Formula  Space group  System  Functional  Remark  Result
h-boron nitride  P6₃/mmc  (Al(B)–N(B)) defect complex  hybrid DFT (HSE06)  shallow levels aren't counted  maximum stable defect charge q 2 e
quadruple perovskite NaMn₇O₁₂  Im3̄  -  r²SCAN+U  -  bare Drude plasma energy 2.72 eV; solar-weighted absorptance of an optically thick sample 74 %; luminous transmittance of a 10 nm thick film 70 %; average interband ε₂ between 800 and 2500 nm 4.0
La2Cu3Si  P63/mmc  (10-10) surface, 14.3 Å film  DFT (r2SCAN)  -  surface energy 0.99 J/m²
Ba5P2OSe  P4/mmm  -  WC  -  electron effective mass 0.27 m₀
LaPd₆Si₃  P6₃mc  -  DFT (r2SCAN)  -  crystallographic density D_x 8.19 g/cm3; ΔE vs. competing phases 215 meV atom⁻¹; cohesive energy per atom 4.85 eV/atom; D(E_F) 0.23 per eV per atom
Y₆C₂O₂N  C2/m  -  DFT (r2SCAN)  -  D(E_F) 0.21 per eV per atom
V2MnNi9  P4/mmm  -  DFT (r2SCAN)  -  modulus of rigidity (G) 108 GPa; Young's modulus E 279 GPa; ν 0.29; crystallographic density D_x 8.63 g/cm3; hydrostatic bulk modulus 218 GPa; universal anisotropy index A^U 0.66
ilmenite sodium antimonate  -  -  DFT (r2SCAN)  -  net spin moment 0.00 Bohr magnetons per atom
BaAsS₂  P2₁/c  hole-type charge carriers  r²SCAN + spin-orbit coupling  -  peak thermoelectric power factor per relaxation time at room temperature 16 ×10¹⁰ W/(m K² s); peak thermoelectric power factor per relaxation time at 600 K 24 ×10¹⁰ W/(m K² s); peak thermoelectric power factor per relaxation time at 900 K 26 ×10¹⁰ W/(m K² s)
pretulite (scandium orthophosphate)  -  point defect S(O), in the growth that favours it most  r²SCAN with HSE06 band edges  further charges may be stable  defect formation energy at the valence band maximum (q = +1) 0.70 eV; defect formation energy at the valence band maximum (q = 0) 2.35 eV
MgAlIn₂  I4̄m2  -3% biaxial strain in the (001) plane  DFT (r2SCAN)  doubtful  total energy per atom referenced to zero strain 6.087 meV atom⁻¹
InGaBi₂  -  thin film exposing the (110) face, about 13 Å thick (on the ordered crystal's own axes), with As for the outermost Bi  hybrid DFT (HSE06)  doubtful  average DOS within approximately ±0.2 eV of the Fermi level 0.337 states/eV per atom
Pb₂Ti₃O₈  C2/m  point defect Pb(Ti), site 4h at 0 0.26 0.5, in the growth that favours it most  r²SCAN+rVV10 with HSE06 band edges  further charges may be stable  defect formation energy at the valence band maximum (q = 0) 1.65 eV; defect formation energy at the valence band maximum (q = -1) 3.17 eV; defect formation energy at the valence band maximum (q = -2) 3.96 eV
NaRuAlH6  F-43m  -  DFT (r2SCAN)  the crystal is unstable  H₂ release energy -1.06 eV per molecule
AlSi₃C₃N  Pm  -  hybrid DFT (HSE06)  -  calculated VBM–CBM gap 3.58 eV
(111) YMoN₂ surface  Pnma  -  DFT (r2SCAN)  -  surface energy 2.10 J/m²